Computed values

Tb₉Sb₅O₅ in P4/n, No. 85 by r2SCAN -> O 2p orbital occupancy per atom 4.8, oxygen 2p band centre (filled states only, Fermi level at zero) -6.00 eV
Ca₂Bi₁₀O₁₇ in Cm, No. 8 by r²SCAN+rVV10 -> Bi 6s orbital occupancy per atom 1.7, normalized first moment of the occupied Bi 6s projected density of states about the VBM -8.41 eV, Bi 6p orbital occupancy per atom 1.5, normalized first moment of the occupied Bi 6p projected density of states about the VBM -3.53 eV, O 2p orbital occupancy per atom 5.0, normalized first moment of the occupied O 2p projected density of states about the VBM -2.44 eV
Ti₄CoSn in P4/mcc, No. 124 by r2SCAN -> Sn 5p orbital occupancy per atom 3.2, tin 5p band centre (filled states only, Fermi level at zero) -3.34 eV
Bi₂ZnNiO₆ in P2₁/c, No. 14 by r²SCAN+U -> Ni 3d orbital occupancy per atom 8.2, nickel 3d band centre (filled states only, Fermi level at zero) -3.28 eV, O 2p orbital occupancy per atom 5.0, oxygen 2p band centre (filled states only, Fermi level at zero) -3.37 eV
Mg₂Pt₅Sb in Pbam, No. 55 by r2SCAN -> Pt 5d orbital occupancy per atom 9.2, platinum 5d band centre (filled states only, Fermi level at zero) -3.73 eV, Sb 5s orbital occupancy per atom 1.6, antimony 5s band centre (filled states only, Fermi level at zero) -11.13 eV, Sb 5p orbital occupancy per atom 3.5, antimony 5p band centre (filled states only, Fermi level at zero) -5.47 eV
Y₂RhSi₃ in P6₃/mmc, No. 194 by r2SCAN -> Y 4d orbital occupancy per atom 2.1, yttrium 4d band centre (filled states only, Fermi level at zero) -2.68 eV, Rh 4d orbital occupancy per atom 8.5, rhodium 4d band centre (filled states only, Fermi level at zero) -2.78 eV, Si 3p orbital occupancy per atom 2.9, silicon 3p band centre (filled states only, Fermi level at zero) -3.50 eV
LiPb₂IO₆ in C2/m, No. 12 by r2SCAN -> O 2p orbital occupancy per atom 5.0, normalized first moment of the occupied O 2p projected density of states about the VBM -2.38 eV
Ni₄GeP in Pnma, No. 62 by r2SCAN -> P 3p orbital occupancy per atom 3.8, phosphorus 3p band centre (filled states only, Fermi level at zero) -6.39 eV